Simulation summary

r2SCAN+rVV10 gives P2Te in C2/m, No. 12 a wavelength of the dip in R(λ) of 530 nm and a dip reflectance of 36 %.

DFT (r2SCAN) predicts that Ba2Pd4BiAs3 in P-4m2 has a wavelength of the dip in R(λ) of 470 nm and a dip reflectance of 22 %.

DFT (r2SCAN) predicts that Zr4In2CO in P-3m1, No. 164 has a wavelength of the dip in R(λ) of 610 nm and a dip reflectance of 50 %.

DFT (r2SCAN) predicts that intermetallic GdURu2 in P4/mmm, No. 123 has a wavelength of the dip in R(λ) of 530 nm and a dip reflectance of 52 %.

DFT (r2SCAN) predicts that intermetallic La2Pd4GaAl in P-3m1, No. 164 has a wavelength of the dip in R(λ) of 480 nm and a dip reflectance of 35 %.

DFT (r2SCAN) gives BaMg2Ag in R3m a wavelength of the dip in R(λ) of 510 nm and a dip reflectance of 36 %.

DFT (r2SCAN) predicts that intermetallic Y6Rh2Al in Immm, No. 71 has a wavelength of the dip in R(λ) of 620 nm and a dip reflectance of 52 %.

r2SCAN+rVV10 predicts that YPo in Fm-3m, No. 225 has a wavelength of the dip in R(λ) of 520 nm and a dip reflectance of 12 %.

DFT (r2SCAN) gives ZrCu3Zn2 in P63/mmc a wavelength of the dip in R(λ) of 400 nm and a dip reflectance of 43 %.

DFT (r2SCAN) predicts that the niobium ruthenium aluminum silicide Nb2Ru5AlSi2 in P4/mbm, No. 127 has a wavelength of the dip in R(λ) of 550 nm and a dip reflectance of 49 %.

r2SCAN+rVV10 gives the zinc indium antimonide Zn3InSb3 in R-3, No. 148 a wavelength of the dip in R(λ) of 700 nm and a dip reflectance of 45 %.

DFT (r2SCAN) gives TiCo2Pt in P4/mmm a wavelength of the dip in R(λ) of 460 nm and a dip reflectance of 62 %.